TiHfCN in R3m
functional: DFT-PBEsol
density of states within about 0.2 eV of the Fermi level: 0.298 states/eV per atom
mean Fermi velocity: 6.661 10⁵ m/s

Ti$_2$Ru$_7$ in Fmmm, +1.5% uniaxial strain along [001], other dimensions held
functional: DFT-r2SCAN
density of states within about 0.2 eV of the Fermi level: 1.227 states/eV per atom
energy relative to the unstrained cell: 3.686 meV/atom
uniaxial stress, positive in tension: 5.117 GPa

Zr$_2$PdCu in P4/mmm
functional: DFT-r2SCAN
density of states within about 0.2 eV of the Fermi level: 1.036 states/eV per atom
mean Fermi velocity: 3.279 10⁵ m/s

CoCu$_3$Ni$_4$ in P4/mmm
functional: DFT-r2SCAN
density of states within about 0.2 eV of the Fermi level: 0.853 states/eV per atom
spin polarisation near the Fermi level: -55.54 %
largest spin moment on one atom: 1.986 μB

BaIrGeO6 in P312, +2% biaxial strain in the (0001) plane
functional: DFT-PBEsol
density of states within about 0.2 eV of the Fermi level: 0.635 states/eV per atom
spin polarisation near the Fermi level: 33.96 %
largest spin moment on one atom: 0.882 μB

WRuSi$_2$ in P$\bar{6}$m2
functional: BEEF-vdW
density of states within about 0.2 eV of the Fermi level: 0.495 states/eV per atom
mean Fermi velocity: 3.786 10⁵ m/s

CaAuAg in Imma, on the lattice of CaRhAg
functional: rev-vdW-DF2
density of states within about 0.2 eV of the Fermi level: 0.573 states/eV per atom

CoNi4Al5 in P3m1
functional: DFT (LDA)
density of states within about 0.2 eV of the Fermi level: 0.686 states/eV per atom
spin polarisation near the Fermi level: -20.93 %
largest spin moment on one atom: 0.891 μB